ordered Hf<sub>0.5</sub>Zr<sub>0.5</sub>C [R-3m]; PET-MAD-S 1.6 (machine-learned potential); unit-cell volume (hexagonal axes) 308.0 Å³; number of atoms in the cell 24
ordered In<sub>0.8</sub>Ga<sub>0.2</sub>As<sub>0.2</sub>Sb<sub>0.8</sub> [R3m]; r²SCAN; unit-cell volume (hexagonal axes, 30 atoms) 978.0 Å³
Sc<sub>2</sub>Ga<sub>2</sub>Se<sub>3</sub>Te<sub>3</sub> [P2/m]; LDA; unit-cell volume 250.3 Å³; number of formula units Z 1
SnCuCaS<sub>2</sub> [P4/nmm]; r²SCAN; unit-cell volume (Z = 2) 213.8 Å³; volume per atom 21.38 Å³